Simulation summary

KInCu2O4 (Amm2, #38)
functional: SevenNet-0 (machine-learned potential)
frequency of the lowest Γ-point optical mode (negative values denote imaginary frequencies): -230.8 cm⁻¹

sodium periodate (NaIO4) (P-1, #2)
functional: DFT-PBE
formation energy from the elements: -0.6 eV/atom
observed: NaIO4 (I41/a): formation enthalpy = -429.3 kJ/mol (298.15 K)

rubidium tetrachloromanganate(II) (Rb2MnCl4) (I4/mmm, #139)
functional: DFT-PBE
calculated density: 2.89 g/cm³
energy relative to the most stable decomposition products: 7 meV/atom
cohesive energy per atom: 3.25 eV/atom
observed: density = 2.97 g/cm³ (K2NiF4 type, immersion)

K2BaI4 (Pbam, #55)
functional: r2SCAN+rVV10
calculated density: 3.69 g/cm³
energy relative to the most stable decomposition products: 35 meV/atom
cohesive energy per atom: 3.24 eV/atom
observed: K2BaI4 (I-43d): density = 4.12 g/cm³ (Eu-doped)